With DFT (r2SCAN), we obtain for LaPtGa2Al [No. 44] a N(EF) including spin-orbit coupling of 0.45 per eV per atom.

Calculations on Ca3Au4Ga7 [No. 12] with DFT (r2SCAN) yield a N(EF) including spin-orbit coupling of 0.34 per eV per atom.